GaPSe4 (P-42c, no. 112) | r2SCAN+rVV10 shifted to the HSE06 gap | RI (long-wavelength limit) 2.49 | optical permittivity ε_opt 6.20 | refractive index at 589 nm 2.67 | zero-frequency electronic birefringence Δn(0) 0.083 | birefringence at a wavelength of 589 nm 0.075 | direct absorption onset at α = 1 μm⁻¹ 2.91 eV